1. Cu2 S3 Tl2 in Pnma: r²SCAN energy above hull 38 meV/atom, cohesive energy 3.29 eV/atom, density 6.77 g/cm³, formation energy with spin-orbit coupling -0.289 eV/atom
2. Ag2 Np1 S6 Y2 in C2/m: r²SCAN energy above hull 24 meV/atom, cohesive energy 4.91 eV/atom, density 5.11 g/cm³, formation energy with spin-orbit coupling -1.625 eV/atom
3. C22H24Eu2O16 in P-1: r2SCAN+rVV10 energy above hull 112 meV/atom, cohesive energy 5.10 eV/atom, density 2.27 g/cm³
4. Bi2 Cs3 Pu1 S6 in C2/m: r2SCAN+rVV10 energy above hull 0.0 meV/atom, cohesive energy 3.75 eV/atom, density 5.74 g/cm³, formation energy with spin-orbit coupling -1.212 eV/atom